Computed values

1. rhombohedral zinc tin fluoride ZnSnF6 in R-3: DFT (r2SCAN) shear modulus 28 GPa, Young's modulus E 61 GPa
2. orthorhombic intermetallic CoRu3 in Pmmn: DFT (r2SCAN) shear modulus 152 GPa, Young's modulus E 388 GPa, negative ratio of transverse to axial strain 0.28, density 11.7 g/cm³, modulus of hydrostatic compression 291 GPa, universal anisotropy factor AU 0.11